DFT results

## Sn2Nb2O7 in C2/m
DFT (PBEsol) results
volume of the conventional unit cell (22 atoms): 306.0 Å³

## TaMo2 in I4/mmm
DFT (PBE) results
cell volume (Z = 2): 99.18 Å³

## Mg2Sc2Si2O in I4/mmm, tetragonal
r2SCAN meta-GGA results
unit cell volume: 252.8 Å³
number of formula units Z: 2

## Ni3Sn-type Ti3In
r2SCAN meta-GGA results
unit cell volume (Z = 2): 143.8 Å³

## Ba3ZnTe2S3 in P63/m, hexagonal
r2SCAN+rVV10 results
unit cell volume (18 atoms): 548.8 Å³
volume per atom: 30.49 Å³

## Sn3GeO8 in C222, orthorhombic
SevenNet-l3i5+D3(BJ) (machine-learned potential) results
volume of the unit cell: 315.0 Å³
number of formula units Z: 2

## Y2CoGe4 in Amm2, orthorhombic
r2SCAN meta-GGA results
conventional cell volume: 268.2 Å³
number of atoms in the cell: 14
volume per atom: 19.16 Å³

## NaPdSi in P4/nmm
r2SCAN meta-GGA results
volume of the conventional unit cell (Z = 2): 120.1 Å³

## magnesium boronitride in P4/mmm, tetragonal
r2SCAN meta-GGA results
unit cell volume (7 atoms): 74.64 Å³
volume per atom: 10.66 Å³

## VP2O7 in P21, monoclinic
MACE-MPA-0+D3(BJ) (machine-learned potential) results
unit cell volume (Z = 2): 258.6 Å³

## CsYHgSe3 in Cmcm, orthorhombic
HSE06 hybrid DFT results
cell volume (24 atoms): 772.0 Å³
volume per atom: 32.17 Å³

## Pt6Ga8Si in R-3, rhombohedral
HSE06 hybrid DFT results
volume of the conventional unit cell (hexagonal axes): 731.6 Å³
number of atoms in the cell: 45
volume per atom: 16.26 Å³

## AlAg in R-3m, rhombohedral
DFT (PBE) results
cell volume V (hexagonal axes): 101.7 Å³
number of formula units Z: 3

## Y2NiAs2 in P63/mmc, hexagonal
r2SCAN meta-GGA results
cell volume: 206.3 Å³
number of atoms in the cell: 10

## CuNiGaAl in P4mm
HSE06 hybrid DFT results
cell volume: 50.26 Å³
number of formula units Z: 1
volume per atom: 12.57 Å³

## BaHf(BO3)2 in R-3c, rhombohedral
r2SCAN meta-GGA results
conventional cell volume (hexagonal axes): 781.8 Å³
number of formula units Z: 6

## LaIn3 in Pm-3m, cubic
MS2 results
unit-cell volume: 105.0 Å³
number of atoms in the cell: 4

## Ru2GeSi in P21, monoclinic
PET-OMAD-S (machine-learned potential) results
volume of the unit cell: 107.7 Å³
number of formula units Z: 2

## K6TaNbSe8 in R3, rhombohedral
DFT (PBE) results
cell volume (hexagonal axes): 1632 Å³
number of atoms in the cell: 48

## C4H10O3Se3 in P1, triclinic
r2SCAN+D4 results
unit-cell volume (Z = 1): 236.8 Å³
volume per atom: 11.84 Å³

## Zr2Sn in I4/mmm, tetragonal
r2SCAN meta-GGA results
unit-cell volume (6 atoms): 135.0 Å³

## Li2BiSeBr3 in R3m, rhombohedral
r2SCAN+D4 results
unit cell volume (hexagonal axes): 590.1 Å³
number of atoms in the cell: 21
volume per atom: 28.10 Å³

## In4As3Sb in P-4m2
MS1 results
volume of the conventional unit cell (8 atoms): 242.4 Å³

## Sr2La2MgMnO8 in C2/m, monoclinic
r2SCAN+U results
volume of the conventional unit cell (56 atoms): 742.6 Å³

## wurtzite indium monophosphide in P63mc, hexagonal
DFT (PBEsol) results
unit-cell volume: 101.1 Å³
number of atoms in the cell: 4

## Nb3Cr in Pm-3n
r2SCAN meta-GGA results
unit cell volume (Z = 2): 137.8 Å³

## vanadium aluminium carbide MAX phase
SevenNet-0 (machine-learned potential) results
unit cell volume (8 atoms): 96.56 Å³

## AlSc2N3 in Immm, orthorhombic
DFT (PBE) results
cell volume (12 atoms): 127.3 Å³

## TaIrPtNi in I-4m2, tetragonal
DFT (PBEsol) results
cell volume (Z = 2): 113.1 Å³

## Ag5In3 in C2/m, monoclinic
r2SCAN meta-GGA results
remark: doubtful: the cells may differ in a second way, such as a distortion that only some of them made, so their differences needn't come from the stated change
unit cell volume (Z = 2): 311.7 Å³
volume per atom: 19.48 Å³

## BeSnF4 in C2
r2SCAN meta-GGA results
unit-cell volume: 175.6 Å³
number of atoms in the cell: 12
volume per atom: 14.63 Å³

## Cs9AsTe3 in Pm-3m, cubic
r2SCAN+rVV10 results
conventional cell volume: 679.2 Å³
number of formula units Z: 1